Q: What does LDA (VWN) give for LiPd2Cu9 in P-3m1?
A: The theoretical band gap is 0.00 eV.

Q: What does r2SCAN give for LaSr2LiSe4 in P2/m?
A: The lowest optical phonon at the zone centre (negative if imaginary) is -56.34 cm⁻¹, the mean electronic relative permittivity is 5.246 and the long-wavelength refractive index (mean over directions) is 2.290.

Q: What does HSE06 give for Al2Au8Mg in C2/m?
A: The theoretical band gap is 0.00 eV.

Q: What does r2SCAN give for Mn2WB2 in Amm2?
A: The magnetic moment is 0.00 μB/atom.

Q: What does r2SCAN give for the Mössbauer signal from 193Ir nuclei in hcp Ir?
A: The isomer shift against Ir metal (Ir) is -0.08 mm/s.

Task: estimate the r2SCAN+rVV10 with HSE06 band edges result for Fm-3m NaCl(110) on Ima2 Sr2In2O5(100).
Answer: valence offset (film less substrate) -2.28 eV and conduction offset (film less substrate) 2.10 eV

Q: What does r2SCAN with HSE06 band edges give for the H interstitial in WSrBa2O6 in R-3 (defect formation energy minimized over growth conditions)?
A: The formation energy with Fermi level at valence band top (charge +1) is -2.07 eV, the formation energy with Fermi level at valence band top (charge 0) is 1.83 eV and the formation energy with Fermi level at valence band top (charge -1) is 6.16 eV.

Q: What does a dielectric-dependent hybrid + spin-orbit coupling give for Ba0.5Pb0.5SnO3/SrZrO3 on Ba0.5Pb0.5SnO3(001) (remark: this method failed a lab check: barrier for electrons)?
A: The electron barrier from the first layer into the second is 2.530 eV.